First-principles data

- Ge2SeTe (R3m), R3m ordering, 55% unlike pairs: vdW-DF2 (remark: doubtful: it includes the strain energy of another functional's geometry) formation energy from the elements -0.11 eV per atom
- dichromium carbide (P-31m): DFT-r2SCAN formation energy from the elements 0.02 eV per atom
- C6H14Cl2CuN6O4 (P21/c): r²SCAN+rVV10 formation energy from the elements -0.54 eV per atom
- KAgFe2I8 (P-3): r²SCAN+U+rVV10 formation energy from the elements -0.49 eV per atom
- Li4FeAs2 (Immm): DFT-r2SCAN formation energy from the elements -0.33 eV per atom
- LaNi5Cu7 (Imm2): DFT-r2SCAN formation energy from the elements -0.07 eV per atom
- Na2AgPaBr8 (P2/m): r²SCAN+rVV10 formation energy from the elements -1.41 eV per atom
- KNaLiAs (P-3m1): DFT-r2SCAN formation energy from the elements -0.59 eV per atom